First-principles data

formula & symmetry & system & theory & remark & result \\
\hline
Se5Te3VW3 & P3m1 & - & HSE06 & - & calculated bandgap 0.00 eV \\
AgP2 & P21/c & temperature: 300 & derived from AMSET without the carriers' screening of phonons (r²SCAN's bands fitted to HSE06's, with spin-orbit coupling), and from the phonons' Boltzmann equation (r²SCAN) & - & peak p-type ZT at 600 K with the lattice thermal conductivity scaled from 300 K 1.61 \\
La2O10Ti3Zn & I-4m2 & - & r2SCAN & signs depend on the cell's orientation & r13^ion -1.23 pm/V; r51^ion 0.89 pm/V \\
CrCl3·6H2O & R-3c & - & r²SCAN+U+rVV10 & - & electron effective mass mn* (density of states) 10 m0; conduction band effective density of states Nc at 300 K 8.5e+20 cm^-3; spacing of the two lowest conduction bands in the spin channel of the CBM 0.00 eV; energy offset to the CBM of the other spin channel 0.56 eV; valence-band hole effective mass 5.3 m0; valence-band density-of-states effective mass 8.3 m0 \\
MnCu14Si & Amm2 & - & r2SCAN & - & volume per atom 11.7 Å³ per atom \\
gadolinium ditelluride & P4/nmm & -1% axial strain in the [001] direction & PBEsol & - & spin polarization near EF -65.64 %; maximum site-projected spin moment 6.732 μB; E_strain 0.898 meV/atom; axial stress under uniaxial loading (tensile positive) -1.020 GPa \\
molybdenum(VI) oxide & Pna21 & calculated at 300 K & r2SCAN & - & phonon thermal conductivity along the a axis 4.0 W/mK; κL along b 3.5 W/mK; lattice part of the thermal conductivity along c 7.3 W/mK \\
AgKTe3U & Cmcm & - & r²SCAN+rVV10 & - & formation energy relative to the convex hull 0.0 meV/atom; E_coh 3.87 eV per atom; theoretical density 6.53 g/cc; heat of formation with spin-orbit effects included -0.935 eV per atom \\
Cd3ZnS4 & P-43m & - & r2SCAN & - & Eg (r2SCAN, 300 K) 1.56 eV \\
C14H19BO4 & P21 & - & r²SCAN+rVV10 & - & minimum C–H interatomic distance 1.08 Å; minimum C–O interatomic distance 1.22 Å; minimum B–O interatomic distance 1.36 Å; dNN(C–C) 1.39 Å \\
BiPSr3 & Pnma & - & r²SCAN+rVV10 & - & average on-site force constant of Sr 64 N/m; average on-site force constant of Bi 53 N/m; average on-site force constant of P 97 N/m \\
Cs2InKSb2 & Ibam & - & r²SCAN+rVV10 & - & volume per atom 42.0 Å³ per atom \\